Computed values

Ba3Y2O5Br2 (space group I4/mmm) was studied in r2SCAN, where its mn* parallel to the (001) plane equals 0.51 m₀ and its conduction-band effective mass along c equals 1.2 m₀.
Within r2SCAN, Na4Ge2S5 (space group P-1) is found to have an effective electron mass at 7° to the a direction of 0.52 m₀, an electron m* at 8° relative to the a–b plane normal of 0.68 m₀ and an electron effective mass me* (8° off the b-axis) of 4.2 m₀.
Within r2SCAN, CaNpVO6 (space group C2/c) is found to have a me* along b of 46 m₀.
Na2BiSnCl8 (space group P2/m) was studied in r2SCAN+rVV10, where its electron m* at 5° relative to [101] equals 2.9 m₀, its me* along b equals 15 m₀ and its electron m* at 8° relative to [10−1] equals 27 m₀.
Within r2SCAN+rVV10, RbNdS2 (space group R-3m) is found to have a mn* parallel to the (001) plane of 0.50 m₀ and a conduction-band effective mass along c of 0.71 m₀.
C10H18O4 (space group P-1) was studied in r2SCAN+rVV10, where its effective electron mass at 10° to the a direction equals 1.7 m₀ and its electron effective mass at 13° from the normal to the ac plane equals 5.3 m₀.
defect chalcopyrite zinc thiogallate was studied in r2SCAN, where its mn* parallel to the (001) plane equals 0.25 m₀ and its conduction-band effective mass along c equals 0.29 m₀.
Within r2SCAN, RhSbO4 (space group Pnc2) is found to have a me* along a of 0.76 m₀, a me* along b of 1.8 m₀ and a conduction-band effective mass along c of 2.8 m₀.